Sc4SiAsTe2 (P2/m)
functional: r2SCAN meta-GGA
unit cell volume (Z = 1): 184.2 Å³

β-LiVO(AsO4)
functional: r²SCAN+U
conventional cell volume (Z = 4): 363.2 Å³